Calculated properties

[r²SCAN+DMFT at 600 K with a fixed double counting, paramagnetic, with an assumed rate for phonons] Fe7Ga3 (C2/m): DMFT resistivity in the paramagnetic state at 600 K = 125 micro-ohm cm, Seebeck coefficient S of the paramagnetic phase at T = 600 K from DMFT = -3 μV/K